Simulation summary

EAM (force field) run on trigonal Cu2Co (P-3m1) finished: minimum optical phonon frequency ω_min at the Γ point (imaginary modes negative) = 93.31 cm-1
DFT-r2SCAN run on rhombohedral ScZr2Ru4Ga (R-3m) finished: Vzz at the Sc nucleus = 0.63 ×10²¹ V/m², asymmetry parameter η of the Sc EFG tensor = 0.00, abs(CQ) for Sc = 3.33 MHz, highest pure quadrupole resonance frequency of scandium = 0.714 MHz, Vzz at the Zr nucleus = 0.76 ×10²¹ V/m², asymmetry parameter η of the Zr EFG tensor = 0.00
DFT-r2SCAN run on monoclinic La5YN5 (C2/m) finished: Vzz at the Y nucleus = -5.69 ×10²¹ V/m², asymmetry parameter η of the Y EFG tensor = 0.68
DFT-r2SCAN run on monoclinic PdAgAu (C2) finished: elastic stiffness C44 = 32.6 GPa, elastic stiffness C55 = 35.9 GPa, elastic stiffness C66 = 48.6 GPa, elastic stiffness C15 = 16.6 GPa, elastic stiffness C25 = -17.0 GPa, elastic stiffness C35 = 3.3 GPa
PBEsol+DMFT run on cubic Ti3Sn (Pm-3m) finished: maximum PM-phase persistent d-shell moment = 0.374 Bohr magnetons, maximum instantaneous local moment of a d shell = 1.700 Bohr magnetons, m*/m_band = 1.350
r2SCAN+rVV10 run on tetragonal PdSe(110) surface (P4_2/m) finished: surface energy γ = 0.93 J m⁻²
DFT-r2SCAN run on monoclinic BaGaF5 (P2_1) finished: mean atoms-in-molecules (AIM) charge on Ba = 1.77 e, mean atoms-in-molecules (AIM) charge on Ga = 2.19 e, mean atoms-in-molecules (AIM) charge on F = -0.79 e
r2SCAN with HSE06 band edges run on InAl3As4 (P-43m), Sn on In's site finished: emission bandwidth at 300 K for hole capture by a center of charge 0 = 0.21 eV